r²SCAN+D3(BJ) gives HNiS$_{2}$ (Pmn2$_{1}$) a density of states N(E) averaged over approximately E$_{F}$ ± 0.2 eV of 0.217 states/eV per atom.
r²SCAN predicts that Sr2VS4 (Pnma) has a net spin moment of 0.14 μB/atom.
r²SCAN predicts that the (-111) surface plane of Bi$_{6}$PbO$_{12}$ (P-1) has a valence band maximum below the vacuum level of 5.01 eV.
r²SCAN+U gives VNiO$_{4}$ (C2/m) (at 300 K) a phononic part of the thermal conductivity for heat flow along the crystallographic a axis of 12 W m⁻¹ K⁻¹, a lattice thermal conductivity along [010] of 13 W m⁻¹ K⁻¹ and a lattice thermal conductivity along the c axis of 6.5 W m⁻¹ K⁻¹.